Computed values

With DFT-PBEsol, we obtain for ordered Na$_{0.5}$Li$_{0.5}$SnF$_{3}$ (R3) a unit cell volume (hexagonal axes, 30 atoms) of 456.6 Å³ and a volume per atom of 15.22 Å³.
With DFT-r2SCAN, we obtain for CaAuAl (P21/m) a unit cell volume of 383.9 Å³ and a number of formula units Z of 6.
Calculations on 6H-silicon carbide (P6$_{3}$mc) with AM05 yield a unit cell volume (Z = 6) of 125.3 Å³.
With PET-MAD-S 1.6 (machine-learned potential), we obtain for Mg2LiCuV2O8 (Amm2) a unit cell volume (28 atoms) of 303.6 Å³.
With DFT-HSE06, we obtain for RbKHgTe (rubidium potassium mercury telluride) (F-43m) a unit cell volume of 625.1 Å³ and a number of formula units Z of 4.
With DFT-PBEsol, we obtain for Cu2Al9 (P21/c) a unit cell volume (22 atoms) of 343.8 Å³.
With DFT-r2SCAN, we obtain for In$_{5}$P$_{3}$As$_{2}$ (C2) a unit cell volume of 536.1 Å³, a number of formula units Z of 2 and a volume per atom of 26.81 Å³.
Calculations on HfNi2Si2 (I4/mmm) with PET-OMAD-S (machine-learned potential) yield a unit cell volume (10 atoms) of 132.6 Å³.
With MACE-MPA-0 (machine-learned potential), we obtain for ordered Al$_{0.75}$Ga$_{0.25}$N (I-42m) a unit cell volume of 174.5 Å³ and a number of atoms in the cell of 16.
With r2SCAN+rVV10, we obtain for P$_{4}$Se$_{5}$ (P2$_{1}$) a unit cell volume (Z = 2) of 481.9 Å³ and a volume per atom of 26.77 Å³.
Calculations on Be2B2O5 (I-42m) with DFT-r2SCAN yield a unit cell volume (Z = 2) of 175.1 Å³.
Calculations on NaLi$_{2}$MoF$_{6}$ (sodium lithium molybdenum fluoride) (R-3) with DFT-r2SCAN yield a unit cell volume (hexagonal axes, Z = 3) of 355.4 Å³.
Calculations on RuAl$_{2}$ intermetallic (I4/mmm) with DFT-PBEsol yield a unit cell volume (Z = 2) of 82.42 Å³.
With PET-OMat-S (machine-learned potential), we obtain for YAl$_{2}$S$_{3}$ (yttrium aluminum sulfide) (P-3m1) a unit cell volume (6 atoms) of 109.3 Å³.
Calculations on VWC$_{2}$ (vanadium tungsten carbide) (P6$_{3}$/mmc) with DFT-r2SCAN yield a unit cell volume (Z = 4) of 154.1 Å³.
With DFT (LDA), we obtain for HfPtSi (P-62m) a unit cell volume of 140.0 Å³, a number of formula units Z of 3 and a volume per atom of 15.55 Å³.
Calculations on CaGeSi (Imma) with DFT-r2SCAN yield a unit cell volume (12 atoms) of 236.7 Å³ and a volume per atom of 19.73 Å³.
With r2SCAN+U, we obtain for CuMnCrO$_{4}$ (copper manganese chromium oxide) (P4$_{1}$22) a unit cell volume (28 atoms) of 287.8 Å³ and a volume per atom of 10.28 Å³.
With DFT-PBEsol, we obtain for NbAsS (Immm) a unit cell volume of 204.3 Å³ and a number of formula units Z of 4.
Calculations on Pt$_{3}$CuNi$_{4}$ intermetallic (Pmm2) with DFT-HSE06 (remark: doubtful) yield a unit cell volume (8 atoms) of 105.5 Å³.
Calculations on ordered GeZr$_{0.5}$Hf$_{0.5}$O$_{3}$ (Amm2) with SevenNet-l3i5 (machine-learned potential) yield a unit cell volume (20 atoms) of 290.6 Å³ and a volume per atom of 14.53 Å³.
Calculations on wurtzite zinc sulfide (P6$_{3}$mc) with DFT-PBEsol yield a unit cell volume (Z = 2) of 77.00 Å³.
Calculations on Ba$_{3}$ZrRuSnO$_{9}$ (Amm2) with SevenNet-l3i5 (machine-learned potential) yield a unit cell volume of 436.3 Å³ and a number of atoms in the cell of 30.
Calculations on Ba$_{4}$LaIn$_{2}$HfO$_{10}$ (P4/mmm) with DFT-r2SCAN yield a unit cell volume of 302.0 Å³ and a number of formula units Z of 1.